First-principles data

Task: estimate the PBEsol result for alpha-Ta.
Answer: unit cell volume (2 atoms) 35.32 Å³